Simulation summary

| compound | symmetry | case | functional | remark | result |
|---|---|---|---|---|---|
| Bi2SeS2 | Immm | holes | HSE06 + SOC | - | peak relaxation-time-normalized power factor at 300 K 13 ×10¹⁰ W/(m K² s); peak relaxation-time-normalized power factor at 600 K 35 ×10¹⁰ W/(m K² s); peak relaxation-time-normalized power factor at 900 K 51 ×10¹⁰ W/(m K² s) |
| orthorhombic magnesium fluoride (MgF$_2$) | Pbcn, no. 60 | free carriers (electrons) | r2SCAN + SOC | - | peak relaxation-time-normalized power factor at 300 K 3.1 ×10¹⁰ W/(m K² s); peak relaxation-time-normalized power factor at 600 K 8.6 ×10¹⁰ W/(m K² s); peak relaxation-time-normalized power factor at 900 K 16 ×10¹⁰ W/(m K² s) |
| GeAs2 | Pbam | electrons | HSE06 + SOC | - | maximum power factor per unit relaxation time (PF/τ) for Seebeck magnitudes ≥ 100 μV/K at 300 K 11 ×10¹⁰ W/(m K² s) |
| rhombohedral thallium(I) oxide (Tl$_2$O) | R$\bar{3}$m, no. 166 | free carriers (electrons) | r2SCAN + SOC | The undoped crystal's own electrons and holes change the coefficient by 10 μV/K or more up to 10¹⁸ per cm³ at 600 K and up to 10¹⁹ at 900 K, and the second set's often at heavier doping and lower temperature too. Those values hang on the gap, and on giving electrons and holes the same relaxation time. r2SCAN usually makes a gap too narrow. HSE06 gives these bands a gap of 0.89 eV | peak relaxation-time-normalized power factor at 300 K 14 ×10¹⁰ W/(m K² s); peak relaxation-time-normalized power factor at 600 K 38 ×10¹⁰ W/(m K² s); peak relaxation-time-normalized power factor at 900 K 71 ×10¹⁰ W/(m K² s) |
| monoclinic Ag$_2$CdS$_3$SeSi | Cm, no. 8 | free carriers (electrons) | HSE06 + SOC | - | peak relaxation-time-normalized power factor at 300 K 1.8 ×10¹⁰ W/(m K² s); peak relaxation-time-normalized power factor at 600 K 5.1 ×10¹⁰ W/(m K² s); peak relaxation-time-normalized power factor at 900 K 9.0 ×10¹⁰ W/(m K² s) |
| AlVO4 | I-4 | holes | HSE06 + SOC | - | peak relaxation-time-normalized power factor at 300 K 37 ×10¹⁰ W/(m K² s); peak relaxation-time-normalized power factor at 600 K 58 ×10¹⁰ W/(m K² s); peak relaxation-time-normalized power factor at 900 K 69 ×10¹⁰ W/(m K² s) |
| monoclinic In$_2$S$_3$SeZn | P2/m, no. 10 | free carriers (electrons) | r2SCAN + SOC | - | peak relaxation-time-normalized power factor at 300 K 7.6 ×10¹⁰ W/(m K² s); peak relaxation-time-normalized power factor at 600 K 23 ×10¹⁰ W/(m K² s); peak relaxation-time-normalized power factor at 900 K 40 ×10¹⁰ W/(m K² s) |
| cubic As$_4$Si$_3$ | P$\bar{4}$3m, no. 215 | free carriers (electrons) | r2SCAN + SOC | The undoped crystal's own electrons and holes change the coefficient by 10 μV/K or more up to 10¹⁸ per cm³ at 600 K and up to 10¹⁹ at 900 K, and the second set's often at heavier doping and lower temperature too. Those values hang on the gap, and on giving electrons and holes the same relaxation time. r2SCAN usually makes a gap too narrow. HSE06 gives these bands a gap of 0.92 eV | maximum power factor per unit relaxation time (PF/τ) for Seebeck magnitudes ≥ 100 μV/K at 900 K 39 ×10¹⁰ W/(m K² s) |
| rhombohedral bismuth triiodide | - | free holes | r2SCAN + SOC | - | peak relaxation-time-normalized power factor at 300 K 14 ×10¹⁰ W/(m K² s); peak relaxation-time-normalized power factor at 600 K 17 ×10¹⁰ W/(m K² s); peak relaxation-time-normalized power factor at 900 K 18 ×10¹⁰ W/(m K² s) |
| monoclinic CaLaO$_6$SbSr | Pc, no. 7 | free holes | r2SCAN + SOC | The holes are so heavy that they may hop rather than move in bands, which the calculation assumes | peak relaxation-time-normalized power factor at 300 K 11 ×10¹⁰ W/(m K² s); peak relaxation-time-normalized power factor at 600 K 13 ×10¹⁰ W/(m K² s); peak relaxation-time-normalized power factor at 900 K 13 ×10¹⁰ W/(m K² s) |
| monoclinic Rb$_2$Se$_4$Te | C2/m, no. 12 | free carriers (electrons) | HSE06 + SOC | - | peak relaxation-time-normalized power factor at 300 K 11 ×10¹⁰ W/(m K² s); peak relaxation-time-normalized power factor at 600 K 35 ×10¹⁰ W/(m K² s); peak relaxation-time-normalized power factor at 900 K 57 ×10¹⁰ W/(m K² s) |
| Pb2O3 | R-3 | electrons | r2SCAN + SOC | - | peak relaxation-time-normalized power factor at 300 K 6.0 ×10¹⁰ W/(m K² s); peak relaxation-time-normalized power factor at 600 K 16 ×10¹⁰ W/(m K² s); peak relaxation-time-normalized power factor at 900 K 27 ×10¹⁰ W/(m K² s) |
| monoclinic Ge$_2$S$_2$Te | Cc, no. 9 | free carriers (electrons) | r2SCAN + SOC | - | peak relaxation-time-normalized power factor at 300 K 12 ×10¹⁰ W/(m K² s); peak relaxation-time-normalized power factor at 600 K 27 ×10¹⁰ W/(m K² s); peak relaxation-time-normalized power factor at 900 K 37 ×10¹⁰ W/(m K² s) |
| triclinic Al$_2$Cs$_2$O$_9$P$_2$ | P$\bar{1}$, no. 2 | free holes | HSE06 + SOC | The holes are so heavy that they may hop rather than move in bands, which the calculation assumes | peak relaxation-time-normalized power factor at 300 K 5.6 ×10¹⁰ W/(m K² s); peak relaxation-time-normalized power factor at 600 K 6.3 ×10¹⁰ W/(m K² s); peak relaxation-time-normalized power factor at 900 K 5.9 ×10¹⁰ W/(m K² s) |
| triclinic zinc aluminum boride ZnAl$_2$B$_{28}$ | P1, no. 1 | free holes | HSE06 + SOC | - | peak relaxation-time-normalized power factor at 300 K 9.3 ×10¹⁰ W/(m K² s); peak relaxation-time-normalized power factor at 600 K 18 ×10¹⁰ W/(m K² s); peak relaxation-time-normalized power factor at 900 K 24 ×10¹⁰ W/(m K² s) |
| orthorhombic ordered Ba$_{0.25}$Sr$_{0.75}$O | Cmmm, no. 65 | free carriers (electrons) | HSE06 + SOC | - | maximum power factor per unit relaxation time (PF/τ) for Seebeck magnitudes ≥ 100 μV/K at 300 K 9.0 ×10¹⁰ W/(m K² s) |
| monoclinic titanium tin oxide TiSnO$_3$ | P2$_1$/m, no. 11 | free carriers (electrons) | HSE06 + SOC | - | peak relaxation-time-normalized power factor at 300 K 18 ×10¹⁰ W/(m K² s); peak relaxation-time-normalized power factor at 600 K 36 ×10¹⁰ W/(m K² s); peak relaxation-time-normalized power factor at 900 K 40 ×10¹⁰ W/(m K² s) |
| tetragonal lithium rhodium silicide LiRh$_2$Si$_2$ | P4/mbm, no. 127 | free holes | r2SCAN + SOC | The undoped crystal's own electrons and holes change the coefficient by 10 μV/K or more up to 10²¹ per cm³ at 300 K, up to 10²¹ at 600 K and up to 10²¹ at 900 K, and the second set's often at heavier doping and lower temperature too. Those values hang on the overlap, and on giving electrons and holes the same relaxation time. HSE06 gives these bands no gap | peak relaxation-time-normalized power factor at 300 K 0.65 ×10¹⁰ W/(m K² s); peak relaxation-time-normalized power factor at 600 K 1.6 ×10¹⁰ W/(m K² s); peak relaxation-time-normalized power factor at 900 K 2.0 ×10¹⁰ W/(m K² s) |
| rhombohedral AlSbTeZn | R3m, no. 160 | free holes | r2SCAN + SOC | - | peak relaxation-time-normalized power factor at 300 K 5.1 ×10¹⁰ W/(m K² s); peak relaxation-time-normalized power factor at 600 K 16 ×10¹⁰ W/(m K² s); peak relaxation-time-normalized power factor at 900 K 31 ×10¹⁰ W/(m K² s) |
| orthorhombic cobalt sulfarsenide (CoAsS) | Pca2$_1$, no. 29 | free holes | HSE06 + SOC | - | peak relaxation-time-normalized power factor at 300 K 32 ×10¹⁰ W/(m K² s); peak relaxation-time-normalized power factor at 600 K 87 ×10¹⁰ W/(m K² s); peak relaxation-time-normalized power factor at 900 K 130 ×10¹⁰ W/(m K² s) |
| trigonal As$_2$CaO$_6$ | P$\bar{3}$1m, no. 162 | free carriers (electrons) | r2SCAN + SOC | - | peak relaxation-time-normalized power factor at 300 K 2.9 ×10¹⁰ W/(m K² s); peak relaxation-time-normalized power factor at 600 K 7.8 ×10¹⁰ W/(m K² s); peak relaxation-time-normalized power factor at 900 K 14 ×10¹⁰ W/(m K² s) |
| rhombohedral AsPSnZn | R3m, no. 160 | free carriers (electrons) | r2SCAN + SOC | The undoped crystal's own electrons and holes change the coefficient by 10 μV/K or more up to 10¹⁸ per cm³ at 600 K and up to 10¹⁹ at 900 K, and the second set's often at heavier doping and lower temperature too. Those values hang on the gap, and on giving electrons and holes the same relaxation time. r2SCAN usually makes a gap too narrow. HSE06 gives these bands a gap of 0.57 eV | peak relaxation-time-normalized power factor at 300 K 10 ×10¹⁰ W/(m K² s); peak relaxation-time-normalized power factor at 600 K 30 ×10¹⁰ W/(m K² s); peak relaxation-time-normalized power factor at 900 K 54 ×10¹⁰ W/(m K² s) |
| polar orthorhombic zirconia | - | free holes | r2SCAN + SOC | - | peak relaxation-time-normalized power factor at 300 K 12 ×10¹⁰ W/(m K² s); peak relaxation-time-normalized power factor at 600 K 32 ×10¹⁰ W/(m K² s); peak relaxation-time-normalized power factor at 900 K 44 ×10¹⁰ W/(m K² s) |
| monoclinic zinc hydrogen sulfate (Zn(HSO$_4$)$_2$) | P2$_1$/c, no. 14 | free holes | HSE06 + SOC | - | peak relaxation-time-normalized power factor at 300 K 6.1 ×10¹⁰ W/(m K² s); peak relaxation-time-normalized power factor at 600 K 12 ×10¹⁰ W/(m K² s); peak relaxation-time-normalized power factor at 900 K 14 ×10¹⁰ W/(m K² s) |
| monoclinic CaGe$_2$MgO$_6$ | C2/c, no. 15 | free carriers (electrons) | HSE06 + SOC | - | peak relaxation-time-normalized power factor at 300 K 2.6 ×10¹⁰ W/(m K² s); peak relaxation-time-normalized power factor at 600 K 7.3 ×10¹⁰ W/(m K² s); peak relaxation-time-normalized power factor at 900 K 13 ×10¹⁰ W/(m K² s) |
| orthorhombic GeSe$_2$Sr | Pmc2$_1$, no. 26 | free carriers (electrons) | HSE06 + SOC | - | peak relaxation-time-normalized power factor at 300 K 2.8 ×10¹⁰ W/(m K² s); peak relaxation-time-normalized power factor at 600 K 9.3 ×10¹⁰ W/(m K² s); peak relaxation-time-normalized power factor at 900 K 21 ×10¹⁰ W/(m K² s) |
| monoclinic strontium gallium oxide Sr$_5$Ga$_6$O$_{14}$ | P2$_1$/c, no. 14 | free carriers (electrons) | HSE06 + SOC | - | peak relaxation-time-normalized power factor at 300 K 2.5 ×10¹⁰ W/(m K² s); peak relaxation-time-normalized power factor at 600 K 7.0 ×10¹⁰ W/(m K² s); peak relaxation-time-normalized power factor at 900 K 13 ×10¹⁰ W/(m K² s) |
| rhombohedral cesium hexafluoroarsenate (CsAsF$_6$) | R$\bar{3}$, no. 148 | free carriers (electrons) | HSE06 + SOC | - | peak relaxation-time-normalized power factor at 300 K 3.6 ×10¹⁰ W/(m K² s); peak relaxation-time-normalized power factor at 600 K 9.4 ×10¹⁰ W/(m K² s); peak relaxation-time-normalized power factor at 900 K 15 ×10¹⁰ W/(m K² s) |
| orthorhombic Ba$_3$SSe$_2$ | Immm, no. 71 | free holes | r2SCAN + SOC | - | peak relaxation-time-normalized power factor at 300 K 20 ×10¹⁰ W/(m K² s); peak relaxation-time-normalized power factor at 600 K 44 ×10¹⁰ W/(m K² s); peak relaxation-time-normalized power factor at 900 K 62 ×10¹⁰ W/(m K² s) |
| SrCaGaGeN | P21/m | electrons | r2SCAN + SOC | The undoped crystal's own electrons and holes change the coefficient by 10 μV/K or more up to 10¹⁸ per cm³ at 300 K, up to 10²⁰ at 600 K and up to 10²⁰ at 900 K, and the second set's often at heavier doping and lower temperature too. Those values, of which some even have their sign reversed, hang on the gap, and on giving electrons and holes the same relaxation time. r2SCAN usually makes a gap too narrow. HSE06 gives these bands a gap of 0.49 eV | peak relaxation-time-normalized power factor at 300 K 13 ×10¹⁰ W/(m K² s); peak relaxation-time-normalized power factor at 600 K 28 ×10¹⁰ W/(m K² s); peak relaxation-time-normalized power factor at 900 K 40 ×10¹⁰ W/(m K² s) |
| orthorhombic yttrium zinc sulfide Y$_2$ZnS$_4$ | Pnma, no. 62 | free carriers (electrons) | HSE06 + SOC | - | peak relaxation-time-normalized power factor at 300 K 12 ×10¹⁰ W/(m K² s) |
| rhombohedral As$_2$SSe$_2$ | R$\bar{3}$m, no. 166 | free carriers (electrons) | HSE06 + SOC | - | maximum power factor per unit relaxation time (PF/τ) for Seebeck magnitudes ≥ 100 μV/K at 300 K 5.5 ×10¹⁰ W/(m K² s); maximum power factor per unit relaxation time (PF/τ) for Seebeck magnitudes ≥ 100 μV/K at 600 K 22 ×10¹⁰ W/(m K² s) |